Calculated properties

compound; space group; system; theory; 50% thermal conductivity accumulation frequency [1/cm]; 90% thermal conductivity accumulation frequency [1/cm]
tetragonal bismuth indium sulfide (BiIn2S4); P4/nnc; at T = 600 K; r²SCAN+rVV10; 28; 98
cubic ordered In0.125Ga0.875Sb; F-43m; at T = 600 K; r²SCAN+rVV10; 34; 86
orthorhombic cesium iron sulfide (CsFe2S3); Cmcm; at T = 300 K; r²SCAN+rVV10; 49; 179
hexagonal W3MoTe2Se6; P-6m2; at T = 300 K; r²SCAN+rVV10; 63; 104
rhombohedral calcium tantalum tungsten oxide (Ca2TaWO6); R3; at T = 300 K; r²SCAN+U; 60; 278
orthorhombic silver magnesium platinum oxide (AgMgPt2O6); Cmmm; at T = 600 K; r2SCAN; 81; 234
monoclinic NaYMgWO6; P21; at T = 600 K; r2SCAN; 59; 167
monoclinic silver manganese oxide (AgMn3O8); C2/m; at T = 600 K; r²SCAN+U; 59; 227
monoclinic IrSbS4; C2/m; at T = 600 K; r²SCAN+rVV10; 72; 136
hexagonal aluminum diboride; P6/mmm; at T = 600 K; r2SCAN; 388; 757
tetragonal ordered Sn0.25Ge0.5Si0.25; I-42d; at T = 300 K; r2SCAN; 46; 102
BiMgIrO6; P-31c; at 600 K; r2SCAN; 72; 180
trigonal KGaPH; P3m1; at T = 600 K; r2SCAN; 67; 135
monoclinic yttrium nickel cobalt oxide (Y2NiCoO6); P21/c; at T = 600 K; r²SCAN+U; 83; 245
Mn2ZrSnO6; R3; at 600 K; r²SCAN+U; 65; 188
orthorhombic rubidium platinum sulfide (Rb2Pt3S4); Fmmm; at T = 300 K; r²SCAN+rVV10; 49; 155